Simulation summary

Formula	Symmetry	System	Functional	Remark	Result
ThPaSbN2	I4mm	-	r²SCAN shifted to the HSE06 gap+SOC	-	computed absorption onset relative to the band gap 0.09 eV; E$_{onset}$ (direct absorption, α = 10/μm) 0.87 eV; α at 589 nm (direct transitions only) 30 per μm; theoretical maximum power conversion efficiency of a 0.5 μm thick solar cell from direct absorption 10.1 %
Fe$_{2}$As	F-43m	-	r²SCAN	-	total magnetic moment per atom 0.00 μB/atom
BiInPd$_{6}$	P4/mmm	-	r²SCAN	-	ε″ (interband, 0.5 eV) 41; ε″ (interband, 0.75 eV) 41; ε″ (interband, 1 eV) 52; ε″ (interband, 1.25 eV) 56; ε″ (interband, 1.5 eV) 43; ε″ (interband, 2 eV) 36
SrHfO3	R-3	-	r²SCAN	-	average frequency weighted by the Sr partial VDOS 143 1/cm; average frequency weighted by the Hf partial VDOS 164 1/cm; average frequency weighted by the O partial VDOS 419 1/cm
Ag$_{2}$MgCa	R-3m	-	r²SCAN	-	ratio of absorption cross-section to particle volume for a small sphere suspended in water at wavelengths of 400 to 700 nm 37 μm²/μm³; ratio of absorption cross-section to particle volume for a small sphere suspended in water at wavelengths of 700 to 1350 nm 3.7 μm²/μm³
Au$_{2}$Ba$_{5}$O$_{8}$	I4/mmm	-	r²SCAN	-	formation energy from the elements -2.12 eV atom⁻¹
Pd$_{2}$TeO$_{6}$	P4$_{2}$/mnm	-	r²SCAN	-	single-crystal elastic constant C11 226 GPa; single-crystal elastic constant C12 168 GPa; single-crystal elastic constant C13 177 GPa; single-crystal elastic constant C33 379 GPa; single-crystal elastic constant C44 68.5 GPa; single-crystal elastic constant C66 142 GPa
Ga$_{5}$AgSe$_{8}$	P-42m	-	r²SCAN	-	total magnetic moment per atom 0.00 μB/atom
melt-quenched amorphous Ti–Al–O (27.3 at.% Ti, 7.3 at.% Al and 65.5 at.% O)	-	-	r²SCAN+rVV10	a learned potential made the glass	density 3.75 g/cm^3
WSi5C6	C222	-	PET-OMat-S (machine-learned potential)	-	wavenumber of the lowest-lying optical phonon at the Brillouin zone centre (negative if imaginary) 159.7 1/cm
IrPtMg$_{2}$O$_{8}$	Cmmm	-	r²SCAN	-	average Bader charge of Mg 1.77 e; average Bader charge of Pt 1.92 e; average Bader charge of Ir 2.36 e; average Bader charge of O -0.98 e
RuPtCuAl$_{3}$	Cmmm	1/1 superlattice	LAK	-	electronic DOS in a window of about ±0.4 eV centered on the Fermi energy 0.341 states/eV per atom
Ga$_{2}$Pd$_{9}$Zr	P4/mmm	-	r²SCAN	-	average Bader charge of Zr 1.83 e; average Bader charge of Pd -0.35 e; average Bader charge of Ga 0.66 e
RuSc$_{4}$Mg$_{3}$	P4/mmm	-	SevenNet-l3i5 (machine-learned potential)	-	wavenumber of the lowest-lying optical phonon at the Brillouin zone centre (negative if imaginary) 60.52 1/cm
MgCuSn	F-43m	-	r²SCAN	-	electron-phonon coupling parameter λ$_{ep}$ 0.28; relative contribution of the three lowest phonon branches to λ 43 %; superconducting critical temperature T$_{c}$ 0.00 K; T$_{c}$ (anisotropic) 0.00 K; electronic heat capacity coefficient renormalised by electron-phonon coupling 3.0 mJ/(K² mol of formula units); sum of the spin-up and spin-down DOS at the Fermi energy 0.33 per eV per atom
Ru$_{2}$Mg$_{3}$La$_{3}$	C2/m	-	r²SCAN	-	single-crystal elastic constant C44 20.1 GPa; single-crystal elastic constant C55 23.3 GPa; single-crystal elastic constant C66 17.7 GPa; single-crystal elastic constant C15 -4.4 GPa; single-crystal elastic constant C25 -1.0 GPa; single-crystal elastic constant C35 0.1 GPa
TaPCl$_{10}$	P-1	-	r²SCAN+rVV10	-	electric field gradient V$_{zz}$ at P 0.34 ×10²¹ V/m²; quadrupole asymmetry parameter for phosphorus 0.54
Pd$_{3}$Pt	R-3m	-	EAM (force field)	-	wavenumber of the lowest-lying optical phonon at the Brillouin zone centre (negative if imaginary) 58.52 1/cm
Ba2TiOF6	Cc	electrons	r²SCAN+SOC	The electrons are so heavy that they may hop rather than move in bands, which the calculation assumes	thermopower S with 1e+18 carriers/cm³ at 900 K -990 μV K⁻¹; thermopower S with 1e+19 carriers/cm³ at 900 K -791 μV K⁻¹; thermopower S with 1e+20 carriers/cm³ at 900 K -593 μV K⁻¹; thermopower S with 1e+21 carriers/cm³ at 900 K -393 μV K⁻¹
Pd$_{3}$ZrSr$_{2}$As$_{4}$	P-4m2	-	r²SCAN	-	unsigned quadrupole coupling constant (QCC) of Zr 20.5 MHz; highest nuclear quadrupole resonance frequency of zirconium 6.16 MHz
melt-quenched amorphous Zn–Sn–In–O (34 at.% Zn, 7.3 at.% Sn, 4.1 at.% In and 54.6 at.% O)	-	-	r²SCAN with HSE06's shift	a learned potential made the glass	n(633 nm) 2.087
Mg5S4Te	I-4m2	+2.25% biaxial strain in the (001) plane	LDA	-	E$_{strain}$ 2.117 meV per atom; mean biaxial stress (tension positive) 0.572 GPa
V$_{2}$In$_{2}$O$_{7}$	C2/m	gap: HSE06, wavelength: 589, thickness: 500	r²SCAN+U with independent particles and HSE06's gap	-	polarization anisotropy of the absorption onset 0.12 eV; α at λ = 589 nm 0.00 per μm; theoretical maximum solar cell efficiency for a film 500 nm thick 11.7 %; IPA optical dielectric constant 5.18
TlInCd2F4Cl2	I4mm	-	r²SCAN+SOC	-	average volume per atom 21.1 Å3/atom